Computed values

| compound | space group | functional | result |
|---|---|---|---|
| AmMo2O7F | P2/c, no. 13 | r2SCAN | Mo-site Vzz 12.5 ×10²¹ V/m²; η of the EFG at Mo 0.52; absolute value of the nuclear quadrupole coupling constant of molybdenum 6.67 MHz; frequency of the uppermost Mo NQR line 1.91 MHz; F-site Vzz 5.85 ×10²¹ V/m²; η of the EFG at F 0.00 |
| CeTiAsO2 | Cmcm, no. 63 | r2SCAN | Ti-site Vzz -12.0 ×10²¹ V/m²; η of the EFG at Ti 0.05; absolute value of the nuclear quadrupole coupling constant of titanium 71.9 MHz; frequency of the uppermost Ti NQR line 15.4 MHz; As-site Vzz -9.89 ×10²¹ V/m²; η of the EFG at As 0.06 |
| CaLaRhCu | Amm2, no. 38 | r2SCAN | Ca-site Vzz 0.55 ×10²¹ V/m²; η of the EFG at Ca 0.34; absolute value of the nuclear quadrupole coupling constant of calcium 0.543 MHz; frequency of the uppermost Ca NQR line 0.115 MHz; La-site Vzz -2.91 ×10²¹ V/m²; η of the EFG at La 0.15 |
| RbIn(SeO4)2 | R-3, no. 148 | r2SCAN | Rb-site Vzz 4.89 ×10²¹ V/m²; η of the EFG at Rb 0.00; absolute value of the nuclear quadrupole coupling constant of rubidium 15.8 MHz; frequency of the uppermost Rb NQR line 7.89 MHz; In-site Vzz -1.90 ×10²¹ V/m²; η of the EFG at In 0.00 |
| SrY2Ga6 | P6/mmm, no. 191 | r2SCAN | Sr-site Vzz 0.97 ×10²¹ V/m²; η of the EFG at Sr 0.00; absolute value of the nuclear quadrupole coupling constant of strontium 7.17 MHz; frequency of the uppermost Sr NQR line 1.20 MHz; Y-site Vzz 1.58 ×10²¹ V/m²; η of the EFG at Y 0.00 |
| Tl3In3CrCl8 | C2/m | r2SCAN+U+rVV10 | Cr-site Vzz -7.08 ×10²¹ V/m²; η of the EFG at Cr 0.01; absolute value of the nuclear quadrupole coupling constant of chromium 25.7 MHz; frequency of the uppermost Cr NQR line 12.8 MHz |
| HgAl2TeSe3 | P1, no. 1 | r2SCAN+rVV10 | Te-site Vzz -23.4 ×10²¹ V/m²; η of the EFG at Te 0.37 |
| Ti5Al2Sn | I4/mmm, no. 139 | r2SCAN | Al-site Vzz -2.11 ×10²¹ V/m²; η of the EFG at Al 0.00; absolute value of the nuclear quadrupole coupling constant of aluminum 7.48 MHz; frequency of the uppermost Al NQR line 2.24 MHz; Sn-site Vzz 1.03 ×10²¹ V/m²; η of the EFG at Sn 0.00 |